Computed values

In22O32SnZn in P-42m by r2SCAN+rVV10 => lowest Drude plasma frequency in any crystal direction 2.39 eV, largest plasma energy ħω_p along any direction 2.44 eV, ħω_p,a 2.39 eV, ωp (E ∥ b) 2.39 eV, ħω_p,c 2.44 eV, root-mean-square Fermi speed ⟨v_F²⟩^(1/2) 5.27 10⁵ m/s